DFT results

Compound  Space group  Case  measured  Method  Remark  Result
CoPt4SnSe12  C2/m, No. 12  -  -  r2SCAN+rVV10  -  mass density 8.21 g cm⁻³; energy relative to the most stable decomposition products 19 meV/atom; cohesive energy Ec 4.05 eV atom⁻¹; total density of states (TDOS) at EF 0.20 per eV per atom
magnesium germanium nitride  R-3m, No. 166  -  -  DFT-r2SCAN  -  conduction-band effective mass 0.40 m_e
Ag11Sb5Si6Te22  C2  -  -  r2SCAN+rVV10  -  formation energy from the elements -0.07 eV atom⁻¹
fluorite cadmium fluoride  -  -  density 6.39 g/cm³, a = 5.39 Å (cF12)  DFT-PBEsol  -  mass density 6.369 g cm⁻³; mean nearest-neighbour distance 2.335 Å; lattice constant a 5.393 Å; avg. NN distance at the Cd site (8 neighbors) 2.335 Å
NaLi2P2  I4/mmm  -  -  DFT-r2SCAN  -  mean atomic volume 17.2 Å3/atom
IrSiS3  R-3, No. 148  -  -  r2SCAN+rVV10  -  total magnetic moment per atom 0.00 μ_B/atom
Na2CaFe2O5  C2, No. 5  -  -  r2SCAN+U  -  mean atomic volume 11.1 Å3/atom
NaTaH4  R-3m, No. 166  -  -  DFT-r2SCAN  -  mean atomic volume 8.9 Å3/atom
1T-tantalum disulfide  -  two-dimensional crystal, 2 ML  -  optB88-vdW  -  cleavage energy 0.50 J m⁻²
B2NP  P3m1  -  -  DFT-PBEsol  -  stiffness matrix element C44 167.4 GPa; Poisson's ratio (Voigt–Reuss–Hill average) 0.166; Vickers hardness predicted by an empirical model 29.11 GPa; isotropic aggregate VP 12.30 km/s; speed of sound (shear waves, polycrystal) 7.785 km/s; Debye temperature derived from elastic moduli 1240 K
K2TeSe4  C2/m, No. 12  -  -  r2SCAN, of the electrons alone, at long wavelengths  -  refractive index anisotropy (Δn) 0.542; refraction index 2.804
Zn(IO3)Cl  R3  -  -  r2SCAN+rVV10  -  total magnetic moment per atom 0.00 μ_B/atom
Si5H4  Imm2, No. 44  -  -  r2SCAN, averaged at 300 K  -  direction-averaged hole mass 0.39 m_e
HfRuPdSi2  I-4m2, No. 119  -  -  PET-OMAD-S (machine-learned potential)  -  mean atomic volume 15.1 Å3/atom
KBaCrF6  F-43m, No. 216  -  -  DFT-HSE06  -  Heyd–Scuseria–Ernzerhof (HSE06) energy gap Eg 6.08 eV
KSi2N3  Cmc2_1, No. 36  -  -  DFT-r2SCAN  -  compression modulus 200 GPa
antifluorite potassium sulfide  -  -  -  DFT-PBEsol  without LO-TO splitting  highest-frequency Γ mode without LO–TO splitting 166 cm⁻¹
CaCoO2  Fd-3m  -  -  harmonic phonons (r2SCAN+U, with PBE+U's Born charges)  -  minimum Γ-point optical phonon frequency using r2SCAN with a Hubbard U correction (imaginary modes negative) 137 cm⁻¹; highest Γ-point phonon frequency without LO-TO splitting (r2SCAN+U) 518 cm⁻¹; r2SCAN+U frequency of the lowest cell-doubling zone-boundary phonon (imaginary modes listed as negative) 106 cm⁻¹; lowest phonon frequency ω_min in r2SCAN+U (negative if imaginary, otherwise set to 0) 0 cm⁻¹; phonon ω_max (r2SCAN+U) 569 cm⁻¹; ⟨ωph⟩ (r2SCAN+U) 299 cm⁻¹
NaCl-type sodium iodide  -  under 0.5 GPa  NaI (rock salt, Fm-3m) at ambient pressure: band gap 5.9 eV (mostly low-temperature values)  GW (G₀W₀@PBE)  -  computed smallest valence-to-conduction band gap at the same k-point 5.711 eV
BaSb2  P21/m  -2.4% uniaxial strain along [001]  -  DFT-PBEsol  -  mean atomic volume 33.7 Å3/atom
ordered Cd0.5Hg0.5Se  R3m, No. 160  -  -  PET-OMAD-S (machine-learned potential)  -  compression modulus 51 GPa
ScInAlN3  P3m1, No. 156  +3% strain applied along the [0001] axis  -  DFT-PBEsol  without LO-TO splitting  highest-frequency Γ mode without LO–TO splitting 647 cm⁻¹
BaAlSi  P-6m2, No. 187  -  -  DFT-r2SCAN  -  G 41 GPa; tensile modulus 97 GPa
CuRhO(AsO4)  C2/c, No. 15  -  -  DFT-r2SCAN  -  energy relative to the most stable decomposition products 35 meV/atom